Computed values

r2SCAN+U predicts that trigonal lithium silver neptunium bromide LiAgNpBr6 in P-31c has an E_form of -1.39 eV atom⁻¹.